DFT results

Crystal & Space group & Functional & Result \\
\hline
RhCoAs & P-62m & GGA-PBEsol & volume of the conventional unit cell (Z = 3) 120.4 Å³ \\
InAgTe2 & Pna2_1 & r²SCAN+D3(BJ)-ATM & volume of the conventional unit cell (16 atoms) 538.0 Å³ \\
Pt & Im-3m & LDA & volume of the conventional unit cell 29.83 Å³; number of atoms in the cell 2; volume per atom 14.92 Å³ \\
ZnGdCsSe3 & Cmcm & r²SCAN+rVV10 & volume of the conventional unit cell (24 atoms) 721.4 Å³ \\
AgCuLa2Ca2O8 & Amm2 & MACE-MPA-0 (machine-learned potential) & volume of the conventional unit cell 382.0 Å³; number of atoms in the cell 28 \\
ReWMoTaSe8 & Pmm2 & HSE06+D3(BJ) & volume of the conventional unit cell 225.7 Å³; number of formula units Z 1 \\
MoWGe2Si2 & Amm2 & PET-OMAD-S (machine-learned potential) & volume of the conventional unit cell 169.1 Å³; number of formula units Z 2 \\
Ag5Sc & C2/m & PET-MAD-S 1.6 (machine-learned potential) & volume of the conventional unit cell (12 atoms) 214.9 Å³ \\
Mn2Na7Cl9F2 & Immm & r²SCAN+U & volume of the conventional unit cell 852.8 Å³; number of formula units Z 2 \\
AuCu3-type Pt3Pr & - & GGA-PBEsol & volume of the conventional unit cell (4 atoms) 69.04 Å³ \\
GaZnNiSr & R3m & r²SCAN & volume of the conventional unit cell (hexagonal axes) 251.8 Å³; number of atoms in the cell 12 \\
Hf2TaIr & P4/mmm & optPBE-vdW & volume of the conventional unit cell 75.43 Å³; number of formula units Z 1; volume per atom 18.86 Å³ \\